{"formula": "LiCu3", "sg": "R-3m", "xc": "GAM", "unit cell volume (hexagonal axes, Z = 3) [Å³]": 155.6}
{"formula": "SnSe3", "sg": "P4/nmm", "xc": "HSE", "unit cell volume (8 atoms) [Å³]": 209.7, "volume per atom [Å³]": 26.21}
{"formula": "Ti2VC3", "sg": "P-3m1", "xc": "r²SCAN", "cell volume V (Z = 1) [Å³]": 58.08}
{"formula": "Ga3AlAs4", "sg": "Cm", "xc": "GFN1-xTB (tight binding)", "volume of the unit cell [Å³]": 374.6, "number of formula units Z": 2}
{"formula": "K2MnS2", "sg": "Ibam", "xc": "r2SCAN+rVV10", "unit cell volume (Z = 4) [Å³]": 522.2}
{"formula": "HfZrNiS4", "sg": "Cm", "xc": "HISS", "conventional cell volume (14 atoms) [Å³]": 266.6}
{"formula": "BaPb5HfO8", "sg": "Immm", "xc": "HSE", "unit-cell volume [Å³]": 551.7, "number of atoms in the cell": 30}
{"formula": "rocksalt yttrium monoselenide", "xc": "SevenNet-0 (machine-learned potential)", "unit cell volume [Å³]": 193.2, "number of atoms in the cell": 8, "volume per atom [Å³]": 24.15}
{"formula": "CuFeF6", "sg": "R-3", "xc": "r²SCAN", "unit cell volume (hexagonal axes, 24 atoms) [Å³]": 273.8, "volume per atom [Å³]": 11.41}
{"formula": "MnPd12Cu6", "sg": "R-3", "xc": "r²SCAN", "volume of the conventional unit cell (hexagonal axes, Z = 3) [Å³]": 795.7, "volume per atom [Å³]": 13.96}
{"formula": "GaAl3PNAs2", "sg": "Cm", "xc": "HSE12", "volume of the unit cell [Å³]": 295.0, "number of atoms in the cell": 16}
{"formula": "delta-tungsten carbide", "xc": "DFT-LDA", "volume of the unit cell [Å³]": 20.31, "number of atoms in the cell": 2, "volume per atom [Å³]": 10.16}